a hexagonal Pr(0001)/tetragonal BaO2(001) stack was studied in r2SCAN+rVV10, where its shortest film–substrate distance equals 2.27 angstrom and its interface dipole Δ equals 1.59 eV. Within r2SCAN meta-GGA, CdSr5P2F in I4/mcm is found to have a theoretical density of 3.92 g/cm^3, an energy above the convex hull of competing phases of 11 meV atom⁻¹ and an energy of cohesion of 3.45 eV/atom. Sn2CuAu2Co in Immm (uniaxial [100] strain of +1.5%) was studied in AM05 (remark: not the ground state), where its magnetic moment equals 0.1 μ_B/atom. Within AM05, GaInSe2 in Pmn2_1 is found to have a V/N of 25 Å3/atom. Within r2SCAN shifted to the HSE06 gap, Y2O2S in P63/mmc is found to have a n(0) of 2.15, an optical dielectric constant of 4.63, an index of refraction at 589 nm of 2.21, a long-wavelength birefringence of 0.011, a double refraction for 589 nm light of 0.011 and an Abbe no. of 29. Experimentally, Y2O2S (P-3m1) has a refractive index of 2.15. Pt2CrV in P4/mmm was studied in r2SCAN meta-GGA, where its V 3d electron count per atom (filled states) equals 3.8, its barycentre of the filled part of the V 3d band referenced to the Fermi energy equals -1.92 eV, its Cr 3d electron count per atom (filled states) equals 5.0, its barycentre of the filled part of the Cr 3d band referenced to the Fermi energy equals -1.98 eV, its Pt 5d electron count per atom (filled states) equals 8.9 and its barycentre of the filled part of the Pt 5d band referenced to the Fermi energy equals -4.13 eV. PtSe in P4_2/mmc was studied in r2SCAN meta-GGA, where its main component V_zz of the EFG tensor at Se equals 6.35 ×10²¹ V/m² and its quadrupole asymmetry parameter for selenium equals 0.00. Within r2SCAN meta-GGA, VCa3N3 in Cmcm (600 K) is found to have a frequency at 50% cumulative lattice thermal conductivity for 100 nm grains of 108 cm⁻¹ and a frequency at 90% cumulative lattice thermal conductivity for 100 nm grains of 283 cm⁻¹. Pd2Rh2Ce2LaSi4 in Immm was studied in r2SCAN meta-GGA, where its average Bader charge of La equals 1.54 e, its average Bader charge of Ce equals 1.59 e, its average Bader charge of Rh equals -0.99 e, its average Bader charge of Pd equals -1.11 e and its average Bader charge of Si equals -0.13 e. BiZrEr in P4/nmm (at 3 gigapascals) was studied in HSE06 hybrid DFT, where its magnetic moment equals 0.8 μ_B/atom. MnZrF6 in R-3 was studied in r2SCAN+U+rVV10, where its heat of formation equals -3.6 eV/atom. ZnAuY2 in Fm-3m was studied in BLYP, where its C44 equals 31.67 GPa, its Hill-averaged Poisson ratio equals 0.339, its longitudinal wave velocity of the polycrystalline aggregate equals 3.635 km s⁻¹, its transverse sound velocity v_t of the polycrystalline aggregate equals 1.792 km s⁻¹ and its Debye temperature derived from elastic moduli equals 208.2 K. Ag3SeF in R3 (at the lattice parameters of Ag3SF) was studied in DD-r2SCANH, where its computed E_gap equals 1.4 eV. Within r2SCAN+rVV10, amorphous Ge16Se54S30 (remark: a learned potential made the glass; this method failed its lab check; its conductivities tend to be low) is found to have a harmonic (Allen-Feldman) thermal conductivity at 600 K of 0.121 W m-1 K-1. InCa3N3 in P6_3/m was studied in r2SCAN meta-GGA, where its average Bader charge of Ca equals 1.45 e, its average Bader charge of In equals 0.98 e and its average Bader charge of N equals -1.78 e. Within r2SCAN meta-GGA, Ti4ZnC2S in P-6m2 is found to have a perceptual lightness L* of 73, a colour parameter a* of 2, a CIE 1976 b* coordinate of 3 and a C* (CIELAB color) of 3. A 2D sheet of CoAsO4 in C2/m (1L) was studied in HSE06+D3, where its cleavage energy E_cl equals 0.3 J/m². Ga2Cr3TaC2 in P3m1 was studied in r2SCAN meta-GGA, where its perceptual lightness L* equals 77, its colour parameter a* equals -1, its CIE 1976 b* coordinate equals 4 and its C* (CIELAB color) equals 4. Within HSE06 hybrid DFT, Zn4KAs2P in P4/mmm is found to have a computed direct gap E_g^dir of 0.68 eV, a computed band-gap energy (incl. SOC) of 0.60 eV and a computed E_g^dir (with SOC) of 0.60 eV. Ir2Y3La2 in C2/m was studied in r2SCAN meta-GGA, where its total spin magnetic moment with spin-orbit coupling equals 0.00 μB per formula unit. Within r2SCAN meta-GGA, Al2Pd2Mg in P4/mbm is found to have a g(E_F) of 0.23 per eV per atom. Within r2SCAN meta-GGA, In2Cu2PdNiHf2 in P-4m2 is found to have a real part of the relative permittivity at 633 nm of -1.6 and an Im(ε) at 633 nm of 14. TaGa2AsO8 in Cmmm was studied in HISS, where its V/N equals 10 Å3/atom. NZP-type RbTi2P3O12 was studied in r2SCAN+D4, where its C33 equals 243 GPa, its C44 equals 87.0 GPa and its C66 equals 52.6 GPa.